First-principles data

| compound | space group | functional | largest atom-resolved magnetic moment [Bohr magnetons] | volume magnetization μ0M [T] | magnetic energy difference ΔE = E_other − EFM (lowest-energy other order) [meV per magnetic atom] |
|---|---|---|---|---|---|
| Fe2O(SO4)2 | C2/m | r2SCAN+U | 3.98 | 0.00 | -151 |